At the r2SCAN+SOC level, BaAu3Ga (I4mm) (on the lattice of BaAu3Si) shows a density of states within about 0.2 eV of the Fermi level of 0.454 states/eV per atom.
At the r2SCAN level, Al4Pt2Cr (R-3m) shows a net moment of 0.0 μB per atom.